Calculated properties

Compound & Space group & experimental value & Functional & Incompressibility [GPa] \\
\hline
Y$_2$Pd$_4$SnGe$_3$ & P$\bar{4}$m2, tetragonal & - & r2SCAN meta-GGA & 118 \\
CsRbLi$_2$TiSe$_4$ & P2, monoclinic & - & DFT (PBEsol) & 18 \\
cesium manganese chloride (CsMnCl$_3$) & R$\bar{3}$m, rhombohedral & - & r²SCAN+U+rVV10 & 25 \\
UTaC$_2$ & R$\bar{3}$m, rhombohedral & - & DFT (PBEsol) & 265 \\
MgB$_2$C$_3$ & C2/c, monoclinic & - & r2SCAN meta-GGA & 157 \\
Zr$_2$InC MAX phase & - & bulk modulus 127 GPa (MAX phase) & DFT-LDA & 137 \\
Ag3As11 & Cm & - & DFT (PBEsol) & 46 \\
rock-salt tin arsenide & - & - & r2SCAN meta-GGA & 73 \\